Computed values

crystal & space group & case & method & remark & formation energy with Fermi level in mid gap [eV] \\
\hline
cadmium beryllium selenide CdBe$_2$Se$_3$ & Fdd2 & Se vacancy, site 16b at 0.0 0.26 0.14, in the growth that favours it most & r²SCAN with HSE06 band edges & further charges may be stable & 2.02 \\